formula, symmetry, functional, real part ε_1 of the complex permittivity for 633 nm light, imaginary part of the dielectric function at 633 nm
Sc4Ru5Ga, P4/mmm, DFT-r2SCAN, 1.7, 8.5
Ho2NiGe6, Amm2, DFT-r2SCAN, -0.42, 24
Sr2Pt6GeSi, C2/m, DFT-r2SCAN, -0.33, 21
CuAgIn4, I4/mcm, DFT-r2SCAN, -28, 27
TmMn2, P63/mmc, DFT-r2SCAN, -1.4, 17
Zr2Ru12P7, P-6, DFT-r2SCAN, 11, 28
Mg2AgGe, P4/mmm, DFT-r2SCAN, -24, 10
BaPt2Zn5, Immm, DFT-r2SCAN, -12, 16
Ni8AlP2, Immm, DFT-r2SCAN, -7.1, 18
TiTe3, Cmcm, r2SCAN+rVV10, 9.1, 14
YPt5Si2, Immm, DFT-r2SCAN, 0.72, 22
Ca3Sb4, Cmcm, r2SCAN+rVV10, 4.6, 22
Pt2ZnAl, P4/mmm, DFT-r2SCAN, -4.2, 9.2
Ti3Rh2Cu, Cmmm, DFT-r2SCAN, -0.67, 11
YCo2Zn5, Immm, DFT-r2SCAN, -15, 25
Mn3FeIr4, Pmmm, DFT-r2SCAN, 9.0, 48